Computed values

When eldfellite (sodium iron(III) sulfate) is calculated with r²SCAN+U, the E above hull is 0.0 meV/atom and the density is 3.04 g cm⁻³.
We ran r2SCAN meta-GGA on Mg₅ZnSn [P4/mmm, No. 123] and found that its Vzz at the Zn nucleus is 2.15 ×10²¹ V/m², its asymmetry parameter η of the Zn EFG tensor is 0.00, its size of the Zn NMR quadrupolar coupling CQ is 6.35 MHz, its highest Zn NQR frequency is 1.90 MHz, its Vzz at the Sn nucleus is -3.29 ×10²¹ V/m² and its asymmetry parameter η of the Sn EFG tensor is 0.00.
We ran r2SCAN meta-GGA on LiSc₂Ir [Fm3̄m, No. 225] and found that its λ_dip (reflectance) is 480 nm and its R_min at the reflectivity dip is 35 %.
We ran r2SCAN meta-GGA on Be migration by the interstitial mechanism in SrTiO3 [I4/mcm] (tetragonal, charge +2) and found that its migration barrier in all three dimensions is 1.28 eV.
We ran r2SCAN meta-GGA on Mn₃Al₅ [I4/mmm, No. 139] and found that its average Bader charge of Mn is -0.58 e and its average Bader charge of Al is 0.35 e.
When Ca₂PdZn₃Ga₄ [P4̄m2, No. 115] is calculated with r2SCAN meta-GGA (remark: metallic, and in good metals electrons carry most of the heat), the K/G is 2.47, the longitudinal sound velocity is 4.28 km s⁻¹, the transverse sound velocity is 2.19 km s⁻¹, the Debye sound velocity vD is 2.46 km s⁻¹, the characteristic Debye temperature Θ is 275 K and the theoretical minimum κL is 0.68 W m-1 K-1.
We ran r2SCAN meta-GGA on KZn(CO₃)F [P6̄c2, No. 188] and found that its Frohlich constant for electrons is 3.42, its polaron binding energy for electrons is 174 meV, its electron effective mass including polaronic renormalisation is 1.2 m0, its Fröhlich coupling constant α for holes is 9.23 and its ⟨ħω_LO⟩ is 49 meV.
When V₃Cr [R3̄m, No. 166] is calculated with r2SCAN meta-GGA, the V–V nearest-neighbor distance is 2.52 Å and the NN V–Cr separation is 2.53 Å.
When Mg₄Pd₅Sn₄ [R3m, No. 160] is calculated with r2SCAN meta-GGA, the λ_dip (reflectance) is 460 nm and the R_min at the reflectivity dip is 17 %.
We ran r2SCAN meta-GGA on Ta₂Te [C2/m, No. 12] and found that its G-modulus is 56.4 GPa, its Young modulus is 145 GPa, its Poisson's ratio is 0.29, its density is 13.1 g cm⁻³ and its bulk modulus is 111 GPa.
We ran r2SCAN meta-GGA on Hf₂VIn [P4/mmm, No. 123] (remark: metallic, and in good metals electrons carry most of the heat) and found that its K/G is 2.23, its longitudinal sound velocity is 4.14 km s⁻¹, its transverse sound velocity is 2.19 km s⁻¹, its Debye sound velocity vD is 2.45 km s⁻¹, its characteristic Debye temperature Θ is 269 K and its theoretical minimum κL is 0.64 W m-1 K-1.
We ran WC on Hf₃VN [Pm3̄m, No. 221] and found that its mean density of states in a window of roughly ±0.2 eV centred on EF is 0.789 states/eV per atom.
When C₃H₁₀HgI₃N [P2₁/c, No. 14] is calculated with r²SCAN+rVV10, the average Bader charge of N is -1.08 e, the average Bader charge of H is 0.11 e, the average Bader charge of Hg is 0.43 e, the average Bader charge of C is 0.24 e and the average Bader charge of I is -0.40 e.
We ran r2SCAN meta-GGA on Sr2MnZrS5 [Cmc21] and found that its Néel transition temperature is 44 K, its MFA critical temperature Tc is 233 K, its Curie-Weiss temperature θCW is -236 K, its total magnon bandwidth W_mag is 25 meV and its spin-wave velocity along the fastest direction is 15 km s⁻¹.
When Pr5Zr3Ni16As12 [P-62m] is calculated with r2SCAN meta-GGA, the average Bader volume of Pr is 18.9 Å3, the average Bader volume of Zr is 13.3 Å3, the average Bader volume of Ni is 13.1 Å3 and the average Bader volume of As is 18.7 Å3.
We ran r²SCAN+rVV10 on KAu11Ga20 [P4mm] and found that its B0 is 88 GPa.
When Ca5VO6 [C2/m] (+1% uniaxial strain along [010]) is calculated with DFT (PBEsol) (remark: not the ground state), the mean atomic volume is 12.8 Å^3/atom.
We ran r2SCAN meta-GGA on Zn₃CoTe₄O₁₂ [P1̄, No. 2] and found that its transverse sound velocity vt of the polycrystalline aggregate is 2.712 km s⁻¹ and its Debye temperature derived from elastic moduli is 390.4 K.
We ran r2SCAN meta-GGA on high-barium disilicate and found that its hole effective mass mh* at 4° from [001] is 6.4 m0, its hole effective mass at 4 degrees from the direction perpendicular to the bc plane is 14 m0 and its hole eff. mass (b direction) is 23 m0.
When Sr₂NpO₄ [Pbam, No. 55] is calculated with r²SCAN shifted to the HSE06 gap, the index of refraction along a at a wavelength of 589 nm is 1.91, the refractive index along the b axis at 589 nm is 1.94 and the refractive index along the c axis at 589 nm is 2.08.
When NaH3Se2O6 [P21/c] is calculated with r2SCAN meta-GGA, the average Bader volume of Na is 8.6 Å3, the average Bader volume of H is 1.3 Å3, the average Bader volume of Se is 15.6 Å3 and the average Bader volume of O is 16.6 Å3.
We ran DFT (PBEsol) on Ti₂S [Pnnm, No. 58] and found that its Tc with μ* = 0.10 is 0.48 K and its Tc with μ* = 0.16 is 0.00 K.
We ran r2SCAN meta-GGA on Y₂TiPt₉ [P4/mmm, No. 123] and found that its Vzz at the Y nucleus is 0.66 ×10²¹ V/m², its asymmetry parameter η of the Y EFG tensor is 0.00, its Vzz at the Ti nucleus is -1.10 ×10²¹ V/m², its asymmetry parameter η of the Ti EFG tensor is 0.00, its size of the Ti NMR quadrupolar coupling CQ is 6.55 MHz and its highest Ti NQR frequency is 1.40 MHz.
When interstitial Ba in BaSb2O6 [P-31m] (in the growth that favours it most) is calculated with r²SCAN with HSE06 band edges (remark: further charges may be stable), the formation energy in the +2 charge state with the Fermi level at the valence band maximum is -4.07 eV.